Calculated properties

Mn0.5Sc0.5S (Fm-3m, No. 225), configurationally random alloy by DFT (r2SCAN) -> mean sizes of spin moments in atomic spheres (Mn) 4.20 μB, mean sizes of spin moments in atomic spheres (Sc) 0.07 μB
Bi0.625Gd0.375VO4 (I41/amd, No. 141), configurationally random alloy by DFT (r2SCAN) -> mean sizes of spin moments in atomic spheres (Gd) 6.88 μB
Ta3.75V1.25Ge3 (I4/mcm), random alloy by DFT (r2SCAN) -> mean sizes of spin moments in atomic spheres (V) 0.55 μB